Computed values

| Crystal | Space group | Case | Theory | Remark | Result | experiment |
|---|---|---|---|---|---|---|
| CuPd6PtS8 | P-4 | - | r2SCAN meta-GGA | - | ρ 6.94 g cm⁻³; energy relative to the most stable decomposition products 22 meV per atom; cohesive energy E_c 4.05 eV/atom; density of states at the Fermi level 0.12 per eV per atom | - |
| SrInO2(NO2) | P2_1/m | - | r2SCAN meta-GGA | - | ρ 4.76 g cm⁻³; energy relative to the most stable decomposition products 147 meV per atom; cohesive energy E_c 4.50 eV/atom | - |
| Cu2NiO2 | R-3m | - | GGA-PBEsol | - | ρ 7.562 g cm⁻³; mean nearest-neighbor separation 2.057 Å; a 2.797 Å; c lattice constant 21.18 Å; ⟨d⟩ from the Cu site to its 12 NNs 2.560 Å | - |
| BaEr2Se4 | Pnma | - | r2SCAN+rVV10 | - | ρ 6.68 g cm⁻³; energy relative to the most stable decomposition products -71 meV per atom | density = 6.58 g/cm³ (CaFe2O4 type, X-ray) |
| Cd3In | Pm-3m | - | r2SCAN meta-GGA | elastically unstable | ρ 8.25 g cm⁻³ | - |
| Ru8Al16H | Pmm2 | NM calculation | r2SCAN meta-GGA | - | ρ 6.19 g cm⁻³; cohesive energy E_c 5.08 eV/atom; density of states at the Fermi level 0.362 per eV per atom | - |
| Y3Cu | Pnma | - | r2SCAN meta-GGA | - | ρ 4.96 g cm⁻³ | - |
| InZn3GaSe6 | R3m | - | r2SCAN+D3(BJ) | - | ρ 5.470 g cm⁻³; mean nearest-neighbor separation 2.454 Å; a 3.972 Å; c lattice constant 56.95 Å; ⟨d⟩ from the In site to its 6 NNs 2.734 Å | - |
| CdSiP2 chalcopyrite | - | - | r2SCAN+rVV10 | - | ρ 4.00 g cm⁻³; energy relative to the most stable decomposition products -121 meV per atom; cohesive energy E_c 3.60 eV/atom | density = 4 g/cm³ (chalcopyrite) |
| ErSH | P-6m2 | - | GGA-PBEsol | - | ρ 7.844 g cm⁻³; mean nearest-neighbor separation 2.342 Å; a 3.668 Å; c lattice constant 3.641 Å; ⟨d⟩ from the Er site to its 3 NNs 2.117 Å | - |
| Y4HfN5 | R-3m | - | r2SCAN meta-GGA | - | ρ 7.22 g cm⁻³; energy relative to the most stable decomposition products 18 meV per atom; cohesive energy E_c 6.64 eV/atom; density of states at the Fermi level 0.14 per eV per atom | - |
| AlC | P4_2/mnm | - | r2SCAN+rVV10 | - | ρ 2.83 g cm⁻³; energy relative to the most stable decomposition products 328 meV per atom; cohesive energy E_c 5.60 eV/atom | - |
| La2Pd4Pt2B | I4/mmm | - | r2SCAN meta-GGA | elastically unstable | ρ 11.6 g cm⁻³ | - |
| a-SiYAlON (28.9 at.% Si, 8.4 at.% Y, 2.8 at.% Al, 29.9 at.% O and 29.9 at.% N) | - | - | r2SCAN+rVV10 | a learned potential made the glass | mass density 3.42 g cm⁻³ | - |
| ScNbF7 | C2/m | - | r2SCAN+rVV10 | - | ρ 3.76 g cm⁻³; energy relative to the most stable decomposition products 13 meV per atom; cohesive energy E_c 5.62 eV/atom | - |
| SrPbTi2O6 | Amm2 | - | r2SCAN+U | - | ρ 6.53 g cm⁻³; energy relative to the most stable decomposition products 6 meV per atom | - |